Calculated properties

With r2SCAN+rVV10, we obtain for orthorhombic Cr₂SeSBr₂ in Pmm2 an electric field gradient (EFG) Vzz at selenium nuclei of -4.10 ×10²¹ V/m², an asymmetry parameter of the electric field gradient at Se of 0.75, an electric field gradient (EFG) Vzz at sulfur nuclei of -2.68 ×10²¹ V/m², an asymmetry parameter of the electric field gradient at S of 0.99, an absolute value of the nuclear quadrupole coupling constant of sulfur of 4.49 MHz and a highest-frequency S NQR line of 2.59 MHz. With r2SCAN with spin–orbit coupling, we obtain for electron carriers in antipolar orthorhombic HfO₂ an absolute Seebeck coefficient S(T = 900 K) at doping level N = 1e+18 cm⁻³ of -762 uV/K, an absolute Seebeck coefficient S(T = 900 K) at doping level N = 1e+19 cm⁻³ of -564 uV/K, an absolute Seebeck coefficient S(T = 900 K) at doping level N = 1e+20 cm⁻³ of -366 uV/K and an absolute Seebeck coefficient S(T = 900 K) at doping level N = 1e+21 cm⁻³ of -172 uV/K. Calculations on rhombohedral As₂Te₂S in R3̄m with rev-vdW-DF2 yield an ionisation energy of a free-standing layer of 5.11 eV, a 2D magnetization M2D of a freestanding layer of 0 μB per nm², a theoretical difference between the minimum direct gap and the fundamental band gap of the freestanding monolayer of 0.16 eV and a theoretical band gap increase from bulk to freestanding monolayer of 0.39 eV. With QSGW with the vertex, we obtain for trigonal B₃AsP₂ in P3m1 an Eg (QSGW with vertex corrections) of 1.87 eV and a minimum vertical gap Eg,dir at the vertex-corrected QSGW level of 3.55 eV. Calculations on C7H8AuBrN2 in P-1 with r2SCAN+rVV10 yield a mean Bader effective charge QB of N of -1.33 e, a mean Bader effective charge QB of Au of 0.15 e, a mean Bader effective charge QB of C of 0.30 e and a mean Bader effective charge QB of Br of -0.50 e. With HSE06, we obtain for the (101) surface of BaSm2PtO5 in P4/mbm (ending in Sm over 2 O, from the bulk band edges) (remark: 4f levels left out) a surface IP of 4.88 eV. Calculations on monoclinic Al₂Ag₂SeS₃ in C2 with GW (G₀W₀@r2SCAN) yield a theoretical band-gap energy of 3.21 eV. With r2SCAN-L, we obtain for Ba2PbBr3I3 in P-62m a CBM effective mass of 0.74 m₀. With r2SCAN+U, we obtain for triclinic MoY₂CaO₆ in P1 an elastic stiffness C24 of 0.2 GPa, an elastic stiffness C25 of -4.8 GPa, an elastic stiffness C26 of -0.6 GPa, an elastic stiffness C34 of 0.8 GPa, an elastic stiffness C35 of -4.1 GPa and an elastic stiffness C36 of 1.2 GPa. Calculations on electron carriers in orthorhombic SnAg₂SrS₄ in I222 with r2SCAN with spin–orbit coupling (remark: The undoped crystal's own electrons and holes change the coefficient by 10 μV/K or more up to 10¹⁸ per cm³ at 900 K, and the second set's often at heavier doping and lower temperature too. Those values hang on the gap, and on giving electrons and holes the same relaxation time. r2SCAN usually makes a gap too narrow. HSE06 gives these bands a gap of 1.11 eV) yield a peak relaxation-time-normalized power factor at 300 K of 2.4 ×10¹⁰ W/(m K² s), a peak relaxation-time-normalized power factor at 600 K of 6.3 ×10¹⁰ W/(m K² s) and a peak relaxation-time-normalized power factor at 900 K of 10 ×10¹⁰ W/(m K² s). Calculations on monoclinic U₂MgRb₂S₆ in C2/m with r2SCAN+rVV10 yield a ⟨V_Bader⟩(Rb) of 28.3 Å^3, a ⟨V_Bader⟩(Mg) of 6.2 Å^3, a ⟨V_Bader⟩(U) of 19.5 Å^3 and a ⟨V_Bader⟩(S) of 33.1 Å^3. Calculations on phosphorus impurity on the Si site at the C49 TiSi₂(010)/Si(001) interface (1.69 x 10^14 cm^-2) with r²SCAN (remark: an idealized interface; this method failed its lab check) yield a Schottky barrier height change for electrons relative to the clean interface of 0.06 eV. With r²SCAN, we obtain for Sc4NbV3Si4 in I-42m a frequency of the lowest Γ-point optical mode (negative values denote imaginary frequencies) of 139.5 cm^-1. Calculations on AgGa3As2Se2 in P-4m2 with r²SCAN yield a mass per unit volume of 5.43 g cm⁻³, a ΔE vs. competing phases of 17 meV/atom and an E_coh of 3.25 eV atom⁻¹. Calculations on tetragonal PdTiHf in I4mm with r²SCAN yield an ε′(633 nm) of -7.1 and an ε″(633 nm) of 24. Calculations on Ag2NiAlF7 in Imma with HSE06 yield a maximum magnitude of the atomic-sphere moment μ(Ni) of 1.77 μB. Calculations on trigonal Sr₃TeSe₂ in P3̄m1 with r2SCAN with spin–orbit coupling yield an energy separation of the spin-split valence bands of 0.00 meV, a valence-band linear Rashba/Dresselhaus spin-splitting coefficient of 0.00 eV Å, a magnitude of the conduction-band spin splitting of 0.00 meV and a conduction-band spin-splitting coefficient α of 0.00 eV Å. With r²SCAN, we obtain for rhombohedral RuLu₆O₁₂ in R3̄ a μ0M of 0.097 T and a P(EF) of 98 %. Calculations on HfTi4Os in C2/m with r²SCAN yield an imaginary part of the interband dielectric function at 0.5 eV of 70, an imaginary part of the interband dielectric function at 0.75 eV of 48, an imaginary part of the interband dielectric function at 1 eV of 33, an imaginary part of the interband dielectric function at 1.25 eV of 27, an imaginary part of the interband dielectric function at 1.5 eV of 25 and an imaginary part of the interband dielectric function at 2 eV of 24. With r²SCAN, we obtain for Ti2Ni3PdAl2 in P-4m2 an imaginary part of the interband dielectric function at 3 eV of 18 and an imaginary part of the interband dielectric function at 5 eV of 6.9. Calculations on orthorhombic PtPdIr₂O₈ in Immm with r²SCAN (remark: doubtful: the cell and its end members may not have kept one structure) yield an E_mix (ref. IrPdO₄ and IrPtO₄, both Cmmm) of 7.943 meV/atom. With r²SCAN, we obtain for SrLaRh2Al4 in Amm2 an absolute value of the nuclear quadrupole coupling constant of lanthanum of 49.3 MHz and a highest-frequency La NQR line of 10.1 MHz. With r2SCAN with HSE06 band edges, we obtain for S on F's site in NaVO2F2 in P21 (site 2a at 0.36 0.5 0.24, in the growth that favours it most) (remark: further charges may be stable) a defect formation energy ΔHD,q (q = +3, EF = EV) of -4.01 eV, a defect formation energy ΔHD,q (q = +2, EF = EV) of -1.92 eV, a defect formation energy ΔHD,q (q = +1, EF = EV) of 0.41 eV and a defect formation energy ΔHD,q (q = -1, EF = EV) of 6.34 eV. With r²SCAN, we obtain for Cu3Zn5 in Cmmm an imaginary part of the interband dielectric function at 0.5 eV of 17, an imaginary part of the interband dielectric function at 0.75 eV of 3.7, an imaginary part of the interband dielectric function at 1 eV of 1.5, an imaginary part of the interband dielectric function at 1.25 eV of 0.89, an imaginary part of the interband dielectric function at 1.5 eV of 0.69 and an imaginary part of the interband dielectric function at 2 eV of 6.9.